Simulation summary

potassium nickel trichloride (C2/m, no. 12) / DFT-PBEsol / volume of the conventional unit cell (Z = 4) 517.2 Å³
zirconium phosphide (Zr$_3$P) (I$\bar{4}$, no. 82) / DFT-r2SCAN / volume of the unit cell (Z = 8) 634.9 Å³
kotulskite (PdTe) (P63/mmc) / DFT-PBE / unit cell volume 88.97 Å³ / number of atoms in the cell 4 / volume per atom 22.24 Å³
AlAs$_2$Ga$_2$N (I$\bar{4}$m2, no. 119) / DFT-PBEsol / conventional cell volume (Z = 2) 220.9 Å³
BaAlGeF (P4/nmm) / DFT-r2SCAN / unit cell volume 176.2 Å³ / number of atoms in the cell 8
AlO₃Ti (#161) / DFT (LDA) / unit cell volume (hexagonal axes) 276.0 Å³ / number of formula units Z 6 / volume per atom 9.199 Å³
gold gallium selenide (AuGaSe$_2$) (P4/nmm, no. 129) / PBE+D3(BJ) / conventional cell volume 159.8 Å³ / number of atoms in the cell 8
cesium hexafluoroaurate (R$\bar{3}$, no. 148) / DFT-PBEsol / unit cell volume (hexagonal axes) 438.2 Å³ / number of atoms in the cell 24
Na2Ba2UO2S4 (P-1) / DFT-r2SCAN / unit-cell volume 257.6 Å³ / number of formula units Z 1
hafnium tin oxide (Hf$_3$SnO$_8$) (P2, no. 3) / DFT-HSE06 / unit cell volume (12 atoms) 145.9 Å³ / volume per atom 12.16 Å³
Ag2CdSiSe3Te (Cm) / DFT-r2SCAN / unit cell volume 432.9 Å³ / number of atoms in the cell 16
C$_4$H$_8$I$_2$N$_4$Zn (P2$_1$/c, no. 14) / r2SCAN+rVV10 / unit cell volume (76 atoms) 1061 Å³